Computed values

Compound, Symmetry, Functional, Result
Sc4ZrAl5, P4/mmm, r²SCAN, average QTAIM charge of Sc 1.27 e; average QTAIM charge of Zr 0.77 e; average QTAIM charge of Al -1.17 e
Cu5Ge (copper germanide), No. 155, r²SCAN, plasma energy 6.32 eV; rms band velocity at the Fermi level 7.91 ×10⁵ m/s; ρ·λ 10.4 ×10⁻¹⁶ Ω m²; minimum unscreened plasma frequency 6.32 eV; max. plasma freq. 6.33 eV; resistivity–mean free path product along the best axis 9.88 ×10⁻¹⁶ Ω m²
Ag2Co3(P2O7)2, P-1, r2SCAN+U, mean Bader basin volume V_Bader of Ag 17.7 Å^3; mean Bader basin volume V_Bader of Co 9.8 Å^3; mean Bader basin volume V_Bader of P 2.8 Å^3; mean Bader basin volume V_Bader of O 13.4 Å^3
CsCuRu2O8, R-3, r2SCAN+U, n(O 2p) per atom summed over filled states 4.7; normalized first moment of the occupied O 2p projected density of states about EF -4.41 eV